DFT results

1. cesium tantalum oxide (CsTaO3) (space group R-3, No. 148): DFT (r2SCAN) conventional cell volume (hexagonal axes, Z = 6) 543.5 Å³
2. ScLi4Sn (space group F-43m): DFT (r2SCAN) cell volume 432.0 Å³, number of formula units Z 4
3. ZrNiSi3 (space group Cmmm): MACE-MPA-0 (machine-learned potential) unit cell volume (Z = 4) 306.1 Å³, volume per atom 15.31 Å³
4. intermetallic AgNi2Ga (space group P4/mmm, No. 123): hybrid DFT (HSE06) conventional cell volume 51.66 Å³, number of atoms in the cell 4
5. TiRhAu (space group Cmcm): DFT (r2SCAN) volume of the conventional unit cell (Z = 4) 188.8 Å³, volume per atom 15.73 Å³
6. ZrPd3Au4 (space group Immm): DFT (r2SCAN) unit cell volume 269.1 Å³, number of formula units Z 2, volume per atom 16.82 Å³
7. yttrium iron carbide (Y2Fe17C2) (space group C2/m, No. 12): DFT (r2SCAN) cell volume (42 atoms) 539.7 Å³
8. CuAl5 (space group Pmmm): DFT (PBEsol) volume of the conventional unit cell (Z = 1) 91.44 Å³, volume per atom 15.24 Å³
9. lanthanum gold selenide (LaAuSe2) (space group P2/c, No. 13): DFT (PBEsol) cell volume V 212.6 Å³, number of atoms in the cell 8
10. HfTa4C3N (space group Cm, No. 8): SG4 unit cell volume 217.8 Å³, number of formula units Z 2
11. dysprosium iron telluride (DyFe3Te4) (space group C2/m, No. 12): DFT (r2SCAN) volume of the conventional unit cell 399.8 Å³, number of formula units Z 2
12. SnICl2 (space group P-1): r2SCAN+rVV10 unit cell volume 261.6 Å³, number of formula units Z 2
13. KTiOSe (space group Pmm2, No. 25): SevenNet-0 (machine-learned potential) (remark: doubtful: it relaxed to a cell whose proportions differ from the given one's by over 8%) unit cell volume 97.57 Å³, number of atoms in the cell 4
14. KF (space group Fm-3m): r2SCAN+rVV10 conventional cell volume 147.2 Å³, number of atoms in the cell 8
15. strontium palladium mercury oxide (Sr2PdHgO4) (space group P4/mmm, No. 123): DFT-LDA conventional cell volume (Z = 1) 133.7 Å³, volume per atom 16.71 Å³
16. cesium copper chloride (Cs2CuCl4) (space group Pnma, No. 62): r2SCAN+rVV10 unit-cell volume 884.0 Å³, number of atoms in the cell 28